First-principles data

| Compound | Symmetry | System | Theory | Result |
|---|---|---|---|---|
| Sc₃Zr₃PdTe₂ | P-62m | - | r2SCAN meta-GGA | interband ε2 (0.5 eV) 36; interband ε2 (0.75 eV) 40; interband ε2 (1 eV) 36; interband ε2 (1.25 eV) 35; interband ε2 (1.5 eV) 22; interband ε2 (2 eV) 15 |
| Y₁.₅Sc₀.₅Si₂O₇ | C2/m | statistically disordered mixed crystal | HSE06 hybrid DFT | computed band gap with spin-orbit coupling 6.53 eV |
| BaNi2P4 | Immm | - | r2SCAN meta-GGA | mean on site force constant (Ba) 71 N/m; mean on site force constant (Ni) 150 N/m; mean on site force constant (P) 183 N/m |
| Ba₂ZnN | Pnma | - | r2SCAN+rVV10 | interband ε2 (3 eV) 4.9; interband ε2 (5 eV) 5.8 |
| BaGd₂ZnO₅ | Pnma | at 600 K | r2SCAN meta-GGA | median free path (heat carriers) 15 nm; median speed (heat carriers) 2.5 km/s; median lifetime (heat carriers) 5.0 ps |
| MgB4 | Pnma | (101) surface, ending in B over Mg | r2SCAN meta-GGA | outer atoms move out from slab middle (B) -0.37 Å |
| VOBrCl | C2 | - | r2SCAN+U+rVV10 | volume 20.0 Å³ per atom |
| Ba₃Ga₂Si₄ | C2/m | - | r2SCAN meta-GGA | electrons per atom (filled shells, Ba 5p) 6.0; band centre from the Fermi level (filled shells, Ba 5p) -13.79 eV; electrons per atom (filled shells, Ga 4s) 1.1; band centre from the Fermi level (filled shells, Ga 4s) -7.48 eV; electrons per atom (filled shells, Ga 4p) 2.7; band centre from the Fermi level (filled shells, Ga 4p) -3.30 eV |